{"formula": "monoclinic CFe₂GeSc₂Si", "sg": "Cm, monoclinic", "xc": "r2SCAN meta-GGA", "V_zz(Ge) [×10²¹ V/m²]": 4.23, "germanium electric field gradient (EFG) asymmetry parameter": 0.22, "abs(C_Q) for Ge [MHz]": 20.1, "highest ν_NQR(Ge) [MHz]": 3.33, "V_zz(Si) [×10²¹ V/m²]": 2.33, "silicon electric field gradient (EFG) asymmetry parameter": 0.12}
{"formula": "Tl2Mn2InSe6", "sg": "C2/m", "xc": "r2SCAN+rVV10", "V_zz(In) [×10²¹ V/m²]": 1.53, "indium electric field gradient (EFG) asymmetry parameter": 0.89, "abs(C_Q) for In [MHz]": 28.6, "highest ν_NQR(In) [MHz]": 4.44}
{"formula": "monoclinic CuMnNiSe₃", "sg": "P2₁/m, monoclinic", "xc": "r2SCAN+rVV10", "V_zz(Cu) [×10²¹ V/m²]": 1.49, "copper electric field gradient (EFG) asymmetry parameter": 0.42, "abs(C_Q) for Cu [MHz]": 7.90, "highest ν_NQR(Cu) [MHz]": 4.06, "V_zz(Ni) [×10²¹ V/m²]": 1.82, "nickel electric field gradient (EFG) asymmetry parameter": 0.60}
{"formula": "monoclinic Cl₂F₂Na₂Zn", "sg": "C2/m, monoclinic", "xc": "r2SCAN meta-GGA", "V_zz(Na) [×10²¹ V/m²]": 0.72, "sodium electric field gradient (EFG) asymmetry parameter": 0.22, "abs(C_Q) for Na [MHz]": 1.82, "highest ν_NQR(Na) [MHz]": 0.919, "V_zz(Zn) [×10²¹ V/m²]": -8.22, "zinc electric field gradient (EFG) asymmetry parameter": 0.04}
{"formula": "trigonal Al₂Pt₂Zn", "sg": "P-3m1, trigonal", "xc": "r2SCAN meta-GGA", "V_zz(Zn) [×10²¹ V/m²]": 6.49, "zinc electric field gradient (EFG) asymmetry parameter": 0.00, "abs(C_Q) for Zn [MHz]": 19.1, "highest ν_NQR(Zn) [MHz]": 5.74, "V_zz(Al) [×10²¹ V/m²]": -2.38, "aluminum electric field gradient (EFG) asymmetry parameter": 0.00}
{"formula": "rhombohedral Ba₂O₆PoSr", "sg": "R-3, rhombohedral", "xc": "r2SCAN meta-GGA", "V_zz(Ba) [×10²¹ V/m²]": 6.45, "barium electric field gradient (EFG) asymmetry parameter": 0.00, "abs(C_Q) for Ba [MHz]": 36.8, "highest ν_NQR(Ba) [MHz]": 18.4, "V_zz(Sr) [×10²¹ V/m²]": 2.82, "strontium electric field gradient (EFG) asymmetry parameter": 0.00}
{"formula": "Pd8Si2As", "sg": "C2/m", "xc": "r2SCAN meta-GGA", "V_zz(Si) [×10²¹ V/m²]": 0.89, "silicon electric field gradient (EFG) asymmetry parameter": 0.95, "V_zz(As) [×10²¹ V/m²]": 4.66, "arsenic electric field gradient (EFG) asymmetry parameter": 0.28, "abs(C_Q) for As [MHz]": 35.0, "highest ν_NQR(As) [MHz]": 17.7}
{"formula": "triclinic C₁₃H₈AgF₃N₂O₃S₂", "sg": "P-1, triclinic", "xc": "r2SCAN+rVV10", "V_zz(Ag) [×10²¹ V/m²]": -18.8, "silver electric field gradient (EFG) asymmetry parameter": 0.23}
{"formula": "Ba2InSbO", "sg": "P21/m", "xc": "r2SCAN+rVV10", "V_zz(In) [×10²¹ V/m²]": -10.8, "indium electric field gradient (EFG) asymmetry parameter": 0.28, "abs(C_Q) for In [MHz]": 202, "highest ν_NQR(In) [MHz]": 33.4, "V_zz(Sb) [×10²¹ V/m²]": -15.8, "antimony electric field gradient (EFG) asymmetry parameter": 0.08}
{"formula": "monoclinic Cr₃CuO₈", "sg": "C2/m, monoclinic", "xc": "r2SCAN+U", "V_zz(Cu) [×10²¹ V/m²]": 2.26, "copper electric field gradient (EFG) asymmetry parameter": 0.95, "abs(C_Q) for Cu [MHz]": 12.0, "highest ν_NQR(Cu) [MHz]": 6.87}
{"formula": "triclinic Br₆CsIn₂Pu", "sg": "P1, triclinic", "xc": "r2SCAN+U", "V_zz(Cs) [×10²¹ V/m²]": -5.90, "cesium electric field gradient (EFG) asymmetry parameter": 0.49, "abs(C_Q) for Cs [MHz]": 0.489, "highest ν_NQR(Cs) [MHz]": 0.102}
{"formula": "hexagonal Ge₃In₆Ir₅La₇", "sg": "P-6, hexagonal", "xc": "r2SCAN meta-GGA", "V_zz(Ge) [×10²¹ V/m²]": 8.33, "abs(C_Q) for Ge [MHz]": 39.5, "highest ν_NQR(Ge) [MHz]": 6.56}
{"formula": "monoclinic In₄Sn₂Sr₃", "sg": "C2/m, monoclinic", "xc": "r2SCAN meta-GGA", "V_zz(Sn) [×10²¹ V/m²]": -18.0, "tin electric field gradient (EFG) asymmetry parameter": 0.33}
{"formula": "monoclinic AgBiO₆Sr₂", "sg": "P2₁/c, monoclinic", "xc": "r2SCAN meta-GGA", "V_zz(Bi) [×10²¹ V/m²]": -40.2, "bismuth electric field gradient (EFG) asymmetry parameter": 0.10, "abs(C_Q) for Bi [MHz]": 410, "highest ν_NQR(Bi) [MHz]": 68.3}
{"formula": "Rb2CaPaSe4", "sg": "P2/m", "xc": "r2SCAN+rVV10", "V_zz(Ca) [×10²¹ V/m²]": 0.94, "calcium electric field gradient (EFG) asymmetry parameter": 0.05, "abs(C_Q) for Ca [MHz]": 0.927, "highest ν_NQR(Ca) [MHz]": 0.199}
{"formula": "orthorhombic Ba₅Sb₆Sn₂", "sg": "Pbam, orthorhombic", "xc": "r2SCAN+rVV10", "V_zz(Sn) [×10²¹ V/m²]": -4.50, "tin electric field gradient (EFG) asymmetry parameter": 0.59}